Compound; Space group; Method; Result
Y2KF7; Cmmm, no. 65; SevenNet-0 (machine-learned potential); "volume of the unit cell 353.8 Å³; number of formula units Z 2; volume per atom 17.69 Å³"
germanium monosulfide; R-3m, no. 166; r²SCAN+rVV10; "unit cell volume (hexagonal axes) 255.0 Å³; number of atoms in the cell 12; volume per atom 21.25 Å³"
Al2SrH2; P-3m1, no. 164; PBEsol; "unit cell volume 79.85 Å³; number of atoms in the cell 5"
KMnO2; Cmc21; r²SCAN+U+rVV10; "cell volume V 206.1 Å³; number of atoms in the cell 16"
TiWGe2Si2; C2; PBEsol; "unit cell volume 172.6 Å³; number of formula units Z 2"
InAl3Ti6Hf6; Fmm2, no. 42; PET-OMAD-S (machine-learned potential); "cell volume V (64 atoms) 1184 Å³; volume per atom 18.50 Å³"
FeWCoNi; Cmme; PBEsol; volume of the unit cell (16 atoms) 184.0 Å³
Na2PdS; Cmcm; HSE06; "unit cell volume (16 atoms) 315.2 Å³; volume per atom 19.70 Å³"
AuAgRb2Se2; P-6m2, no. 187; r2SCAN; "volume of the unit cell 177.5 Å³; number of formula units Z 1"
tetragonal thallium indium ditelluride; I4/mcm, no. 140; r2SCAN; "unit cell volume (Z = 4) 545.4 Å³; volume per atom 34.09 Å³"
Ga2AlN3; P3m1; PBEsol; "volume of the conventional unit cell 66.41 Å³; number of atoms in the cell 6; volume per atom 11.07 Å³"
CrRb3O4; P21, no. 4; r²SCAN+U; "unit cell volume (Z = 2) 320.0 Å³; volume per atom 20.00 Å³"
SnZrHf2O8; Pmm2, no. 25; MACE-MPA-0 (machine-learned potential); "unit cell volume 138.4 Å³; number of atoms in the cell 12; volume per atom 11.53 Å³"
Zr3HfSi4Se2S2; I4mm, no. 107; PET-OMAD-S (machine-learned potential); "conventional cell volume 412.4 Å³; number of atoms in the cell 24"
antifluorite magnesium plumbide; -; r2SCAN; "unit cell volume (Z = 4) 318.6 Å³; volume per atom 26.55 Å³"
Rb2NaCmBr6; Fm-3m, no. 225; r²SCAN+rVV10; "cell volume 1425 Å³; number of atoms in the cell 40"